Simulation summary

## Er$_{4}$Ni$_{2}$InGe$_{4}$ (C2/m)
r2SCAN meta-GGA results
TCR at 300 K: 0.35 % per K
77 K resistivity: 8.3 μΩ cm
8 nm wire resistivity at 300 K along the best of three axes: 58 μΩ cm
current-weighted MFP at 300 K: 7.7 nm
Drude momentum relaxation time at 300 K: 16 fs
electronic part of the thermal conductivity at 300 K derived from the electrical resistivity via the W–F law: 16 W/m-K